Computed values

According to HISS+SOC, Cd3 Ga2 In1 S3 Sb3 (Cm) has a calculated bandgap of 0.77 eV.